Calculated properties

formula & symmetry & functional & result \\
\hline
InPS2Se2 & P1 & DFT (PBEsol) & unit cell volume 153.6 Å³; number of formula units Z 1 \\
B2Ni3Pt2 & C2/m & DFT (r2SCAN) & cell volume 146.8 Å³; number of atoms in the cell 14; volume per atom 10.48 Å³ \\